Calculated properties

When ordered Sn0.25Ge0.25Si0.5O2 [Cmmm, No. 65] is calculated with PBEsol, the unit-cell volume (24 atoms) is 222.4 Å³.